Calculated properties

r²SCAN + spin-orbit coupling run on In7AlP8 in F-43m, holes finished: thermoelectric power (TEP) at 600 K with doping of 1e+18 per cubic centimetre = 643 μV/K, thermoelectric power (TEP) at 600 K with doping of 1e+19 per cubic centimetre = 446 μV/K, thermoelectric power (TEP) at 600 K with doping of 1e+20 per cubic centimetre = 254 μV/K, thermoelectric power (TEP) at 600 K with doping of 1e+21 per cubic centimetre = 93 μV/K
HSE06 + spin-orbit coupling run on BeCd3Se4 in P-43m, cubic, hole-type charge carriers finished: thermoelectric power (TEP) at 600 K with doping of 1e+18 per cubic centimetre = 679 μV/K, thermoelectric power (TEP) at 600 K with doping of 1e+19 per cubic centimetre = 482 μV/K, thermoelectric power (TEP) at 600 K with doping of 1e+20 per cubic centimetre = 288 μV/K, thermoelectric power (TEP) at 600 K with doping of 1e+21 per cubic centimetre = 133 μV/K